First-principles data

r2SCAN+rVV10 predicts that Ta₄SeS (P4mm, #99) has a volume of the unit cell of 107.2 Å³ and a number of formula units Z of 1.
r2SCAN gives CsAlTe2 (C2/c) a volume of the unit cell of 674.1 Å³ and a number of atoms in the cell of 16.
MACE-MPA-0 (machine-learned potential) gives aluminum orthotantalate (P4̄m2, #115) a volume of the unit cell of 61.09 Å³ and a number of atoms in the cell of 6.
rev-vdW-DF2 predicts that SnMo₃S₈ (Pmm2, #25) has a volume of the unit cell of 229.3 Å³, a number of formula units Z of 1 and a volume per atom of 19.11 Å³.
TPSS predicts that Ba2AlTaO6 (P4/mmm) has a volume of the unit cell of 129.6 Å³ and a number of atoms in the cell of 10.
HSE06 gives Al₈Zr₃Y (R3m, #160) a volume of the unit cell (hexagonal axes, Z = 3) of 654.4 Å³.
MACE-MPA-0 (machine-learned potential) gives W₇Ta₂ (P3̄m1, #164) a volume of the unit cell (9 atoms) of 148.2 Å³ and a volume per atom of 16.46 Å³.
PBEsol gives Nb₇ZrN₈ (Pmmm, #47) a volume of the unit cell (16 atoms) of 170.3 Å³.
r2SCAN+SOC gives Cs3RbAu2As2 (Pm) a volume of the unit cell of 288.8 Å³, a number of atoms in the cell of 8 and a volume per atom of 36.10 Å³.
r2SCAN predicts that HfSrCs₂O₄ (C222₁, #20) has a volume of the unit cell of 791.0 Å³ and a number of atoms in the cell of 32.
r2SCAN predicts that Al₁₆Pd₃Y₄ (P4/mmm, #123) has a volume of the unit cell (23 atoms) of 422.5 Å³.
HSE06 gives Al₃PdTaTi (Amm2, #38) a volume of the unit cell (Z = 2) of 187.7 Å³.